DFT results

Within r2SCAN+rVV10, Rb3Au3Sb2 (R-3m) is found to have a mean Bader charge (Rb) of 0.77 e, a mean Bader charge (Au) of -0.52 e and a mean Bader charge (Sb) of -0.36 e.
MnNiPdPt (Pmmm) was studied in r2SCAN, where its mean Bader charge (Mn) equals 0.97 e, its mean Bader charge (Ni) equals 0.20 e, its mean Bader charge (Pd) equals -0.37 e and its mean Bader charge (Pt) equals -0.80 e.